C15b Ni₅Zr | r2SCANh | T_D 494 K; vs experiment: Debye temperature 485 K (AuBe5 type)